Computed values

Q: What does r2SCAN+rVV10 give for KNa2NbBr8 in P-1?
A: The hole effective mass at 16° from [10−1] is 5.3 m_e, the hole effective mass at 20° from [1−11] is 9.2 m_e and the hole effective mass at 22° from [111] is 12 m_e.

Q: What does r2SCAN+rVV10 give for K2CeS3 in C2/m?
A: The hole effective mass at 6 degrees from the crystallographic a direction is 3.6 m_e, the mh* along b is 5.0 m_e and the effective hole mass along a direction tilted 6° from the normal to the a–b plane is 10 m_e.

Task: estimate the r2SCAN+rVV10 result for C6H12MnN8O4 in P-1.
Answer: hole effective mass at 12° from [110] 5.7 m_e and hole effective mass at 14° from [1−10] 7.5 m_e

Task: estimate the r2SCAN+rVV10 result for C12H18O2S in P-1.
Answer: hole effective mass along the a axis 6.7 m_e, hole effective mass at 7° from [01−1] 27 m_e and hole effective mass at 19° from [011] 36 m_e

Q: What does r²SCAN give for K2Zn3F8 in C2/m?
A: The hole effective mass along c is 3.6 m_e and the mh* along b is 7.0 m_e.

Q: What does r²SCAN give for KBeAlH6 in P312?
A: The hole eff. mass (ab plane) is 2.7 m_e and the hole effective mass along c is 3.0 m_e.

Q: What does r2SCAN+rVV10 give for C13H19N5O3 in P-1?
A: The hole effective mass at 26° from [10−1] is 13 m_e, the hole effective mass at 23° from [01−1] is 26 m_e and the hole effective mass at 12° from [111] is 44 m_e.

Task: estimate the r2SCAN+rVV10 result for C12H9AuCl3N3 in P-1.
Answer: hole effective mass at 4° from [11−1] 6.1 m_e and hole effective mass at 8° from [111] 9.3 m_e

Task: estimate the r²SCAN result for CaCuAsO4 in Imma.
Answer: hole effective mass along the a axis 0.59 m_e, hole effective mass along c 3.1 m_e and mh* along b 5.5 m_e

Task: estimate the r2SCAN+rVV10 result for Ba2BeZrS5 in Cmc21.
Answer: hole effective mass along the a axis 1.9 m_e, mh* along b 1.9 m_e and hole effective mass along c 2.2 m_e

Task: estimate the r2SCAN+rVV10 result for C15H17N3O4S in P21.
Answer: mh* along b 5.1 m_e, hole effective mass at 6° from [101] 20 m_e and hole effective mass at 17° from [10−1] 32 m_e

Q: What does r²SCAN give for scheelite-type SrZnF4?
A: The hole eff. mass (ab plane) is 12 m_e and the hole effective mass along c is 9.1 m_e.

Task: estimate the r²SCAN result for CsRbSiO3 in C2/m.
Answer: hole effective mass at 9° from [10−1] 6.7 m_e, hole effective mass at 14° from [101] 21 m_e and mh* along b 34 m_e

Q: What does r2SCAN+rVV10 give for InS in Immm?
A: The mh* along b is 0.19 m_e, the hole effective mass along the a axis is 1.9 m_e and the hole effective mass along c is 3.4 m_e.

Task: estimate the r2SCAN+rVV10 result for C12H21NO in P21.
Answer: hole effective mass along the a axis 2.7 m_e and mh* along b 8.2 m_e

Task: estimate the r²SCAN result for Na2PdS2 in Cmc21.
Answer: hole effective mass along the a axis 1.3 m_e, hole effective mass along c 3.1 m_e and mh* along b 3.5 m_e

Q: What does r2SCAN+rVV10 give for CaAu2SnS4 in I222?
A: The mh* along b is 0.46 m_e, the hole effective mass along c is 0.54 m_e and the hole effective mass along the a axis is 2.0 m_e.

Task: estimate the r2SCAN+U result for LiCrMo2O8 in P-1.
Answer: hole effective mass at 4° from [101] 26 m_e

Task: estimate the r2SCAN+U result for Zn2CoAsO6 in C2/c.
Answer: hole effective mass at 3° from [101] 2.5 m_e, mh* along b 8.1 m_e and mh* (24° from c) 11 m_e

Q: What does r2SCAN+rVV10 give for SrNpBr6 in C2/m?
A: The mh* (5° from c) is 6.2 m_e, the mh* along b is 6.7 m_e and the effective hole mass along a direction tilted 5° from the normal to the b–c plane is 11 m_e.

Q: What does r²SCAN give for Rb4BeO3 in P-1?
A: The hole effective mass at 4° from [1−10] is 4.8 m_e, the hole effective mass at 14° from [11−1] is 16 m_e and the mh* (14° from c) is 27 m_e.

Task: estimate the r²SCAN result for RaAl2As2O7 in R32.
Answer: hole eff. mass (ab plane) 8.7 m_e and hole effective mass along c 3.4 m_e

Task: estimate the r2SCAN+rVV10 result for K5CuP2 in R-3m.
Answer: hole eff. mass (ab plane) 3.5 m_e and hole effective mass along c 4.5 m_e

Q: What does r²SCAN give for Li3Y2ScSe6 in C2/m?
A: The out-of-plane hole effective mass (⊥ ab) is 0.40 m_e, the mh* along b is 1.6 m_e and the hole effective mass along the a axis is 1.6 m_e.